First-principles data

- scandium cobalt ruthenium silicide ScCoRuSi2 [I-4m2]: r²SCAN number of electrons in occupied 3d states per Sc atom 1.8, Sc 3d-band center vs. EF (occupied states) -2.18 eV, number of electrons in occupied 3d states per Co atom 8.0, Co 3d-band center vs. EF (occupied states) -1.74 eV, number of electrons in occupied 4d states per Ru atom 7.6, Ru 4d-band center vs. EF (occupied states) -2.92 eV
- La2RhCuZn4 intermetallic [Amm2]: r²SCAN number of electrons in occupied 5d states per La atom 2.7, La 5d-band center vs. EF (occupied states) -2.39 eV, number of electrons in occupied 4f states per La atom 0.2, La 4f-band center vs. EF (occupied states) -1.62 eV, number of electrons in occupied 4d states per Rh atom 8.6, Rh 4d-band center vs. EF (occupied states) -2.42 eV
- Sc4ZrAl intermetallic [Cmmm]: r²SCAN number of electrons in occupied 3d states per Sc atom 1.8, Sc 3d-band center vs. EF (occupied states) -0.98 eV, number of electrons in occupied 4d states per Zr atom 3.3, Zr 4d-band center vs. EF (occupied states) -1.17 eV, number of electrons in occupied 3p states per Al atom 2.7, Al 3p-band center vs. EF (occupied states) -1.96 eV
- scandium iridium antimonide Sc6IrSb2 [P-62m]: r²SCAN number of electrons in occupied 3d states per Sc atom 1.9, Sc 3d-band center vs. EF (occupied states) -1.84 eV, number of electrons in occupied 5d states per Ir atom 8.1, Ir 5d-band center vs. EF (occupied states) -3.07 eV, number of electrons in occupied 5s states per Sb atom 1.6, Sb 5s-band center vs. EF (occupied states) -10.11 eV